Compound & Symmetry & Theory & Result \\
\hline
Ba3Sr2SnS6 & C2 & r²SCAN & volume of the unit cell (24 atoms) 723.3 Å³; volume per atom 30.14 Å³ \\
AgZn2Al & R-3m & r²SCAN & volume of the conventional unit cell (hexagonal axes) 185.9 Å³; number of formula units Z 3; volume per atom 15.49 Å³ \\
rock-salt MgSe & Fm-3m & LDA & volume of the conventional unit cell (8 atoms) 156.8 Å³ \\
Ca$_2$AgIn & Pmma & SevenNet-0 (machine-learned potential) & cell volume V 219.0 Å³; number of atoms in the cell 8 \\
Li2UO4 & Cmmm & GAM & unit cell volume (Z = 2) 191.4 Å³ \\
Nb16CuPt & Cmmm & PET-OMat-S (machine-learned potential) & cell volume (Z = 2) 642.7 Å³ \\
CeCs2F6 & C2/c & r2SCAN+rVV10 & volume of the conventional unit cell 680.0 Å³; number of formula units Z 4; volume per atom 18.89 Å³ \\
Hf$_{12}$TlPbGe$_4$C$_6$ & P$\bar{6}$ & r²SCAN & cell volume V (Z = 1) 396.2 Å³; volume per atom 16.51 Å³ \\
TiTaCo$_6$ & P$\bar{6}$m2 & GGA-PBEsol & unit-cell volume 90.45 Å³; number of formula units Z 1; volume per atom 11.31 Å³ \\
ZrTaNbON$_4$ & Cmc2$_1$ & SCAN & volume of the unit cell 422.4 Å³; number of atoms in the cell 32 \\
HgZnSe$_2$ & R3m & HSE & volume of the unit cell (hexagonal axes) 314.9 Å³; number of formula units Z 3; volume per atom 26.24 Å³ \\
Rb$_2$Mg$_2$AsBi & P4mm & MN15 & unit-cell volume (6 atoms) 194.7 Å³ \\
Au2Ir2Te5 & P21/m & r2SCAN+rVV10 & unit cell volume (Z = 6) 1290 Å³ \\
CuPt-ordered In$_2$PAs & - & SCAN & volume of the unit cell (hexagonal axes, 12 atoms) 320.9 Å³ \\
cubic perovskite SrFeO$_3$ & Pm$\bar{3}$m & r²SCAN & conventional cell volume (Z = 1) 56.12 Å³; volume per atom 11.22 Å³ \\
HfAgZn & I4mm & r²SCAN & cell volume V 104.7 Å³; number of formula units Z 2 \\
GaAl$_5$Sb$_2$As$_4$ & Pmm2 & GGA-PBE & volume of the unit cell 307.5 Å³; number of formula units Z 1 \\
ScTiCo$_4$Ga$_6$ & Amm2 & r²SCAN & cell volume V 339.6 Å³; number of formula units Z 2 \\
Ga$_3$SbAs$_2$ & I$\bar{4}$m2 & WC & unit-cell volume (12 atoms) 298.0 Å³ \\
K2AgCoF6 & P-1 & r2SCAN+U & cell volume (10 atoms) 150.3 Å³ \\
Mn3Zr3S8 & R-3m & r²SCAN & cell volume (hexagonal axes) 883.7 Å³; number of atoms in the cell 42 \\
LaAuSn & P$\bar{6}$m2 & r²SCAN & cell volume (3 atoms) 80.31 Å³ \\
Sc2ZrAl & I4/mmm & r²SCAN & volume of the conventional unit cell 171.4 Å³; number of atoms in the cell 8; volume per atom 21.42 Å³ \\
CuScBr$_4$ & C2/m & MACE-MPA-0+D3(BJ) (machine-learned potential) & unit cell volume (12 atoms) 314.7 Å³ \\